Computed values

[r2SCAN, averaged at 300 K, over all directions] Ba2HgO2Cl2 [C2/m]: avg. mh* = 4.68 m_e